r²SCAN predicts that β-YbBO3 (evaluated at temperature T = 600 K) has a phonon thermal conductivity along the a axis of 2.7 W m-1 K-1, a κ_lat (b axis) of 2.7 W m-1 K-1 and a lattice thermal conductivity along the c axis of 3.5 W m-1 K-1. r²SCAN predicts that Ca3Au2Zn (Pnma) has a density of states at the Fermi level with spin-orbit coupling of 0.58 per eV per atom. r²SCAN predicts that TaNbO5 (Cc) has an incompressibility of 113 GPa. r²SCAN gives AgCuPS4 (I-4) (-1.5% biaxial strain in the (001) plane) a lattice parameter a of 5.832 Å, a length of lattice vector c of 8.804 Å, a crystal density of 3.667 g/cm^3, an average nearest-neighbor distance of 2.142 Å, a smallest first-neighbour distance of phosphorus of 2.045 Å and a largest P–ligand distance in the first coordination shell of 2.045 Å. r²SCAN predicts that Sc3Au2In3 (No. 189) has a reflectance at 450 nm of 49 %, a reflectance at 550 nm of 52 %, a reflectance at 633 nm of 54 % and a reflectance at 650 nm of 55 %. r²SCAN predicts that Y2Zn3Ga (No. 25) has a spectral position of the reflectivity minimum of 400 nm and a reflectance at the local minimum of the reflection spectrum of 33 %. r2SCAN+rVV10 predicts that Al0.53Y0.47O0.77N0.49 glass (remark: a learned potential made the glass) has a Cahill-Pohl minimum thermal conductivity at 300 K of 1.1 W m-1 K-1, a Cahill-Pohl lower limit to the thermal conductivity at high T of 1.4 W m-1 K-1, a compressional wave velocity of 6.50 km s⁻¹ and a transverse sound speed cT of 3.52 km s⁻¹. r2SCAN+U gives TlCr(SO4)2 (P-3) an electric field gradient Vzz at S of -2.97 ×10²¹ V/m², a ηQ(S) of 0.00, a magnitude of the S quadrupole coupling constant of 4.98 MHz and a highest zero-field quadrupole resonance frequency of the S nuclei of 2.49 MHz.